a-Sn₀.₄₂Zn₀.₄Ga₀.₁₈O₁.₅₁ | r2SCAN+rVV10 (remark: a learned potential made the glass) | mass per unit volume 6.079 g cm⁻³ | E-modulus 113.590 GPa | average number of nearest neighbors per cation 5.021 | avg. bond length 2.012 angstrom | formation energy relative to the pure elements -1.745 eV atom⁻¹
Ba₂Ni₂Ir [R3̄m, rhombohedral] | r2SCAN+rVV10 | volume 28.9 Å³ per atom